Calculated properties

- monoclinic MgZnSn2As4 (space group Pc, #7): PET-OMat-S (machine-learned potential) frequency of the lowest Γ-point optical mode (negative values denote imaginary frequencies) 43.21 1/cm